Calculated properties

When NaInTe (Cmcm) is calculated with PET-OMat-S (machine-learned potential), the volume of the conventional unit cell is 397.1 Å³ and the number of atoms in the cell is 12.
When BiAuKCs (#40) is calculated with DFT-LDA, the volume of the conventional unit cell is 574.0 Å³ and the number of atoms in the cell is 16.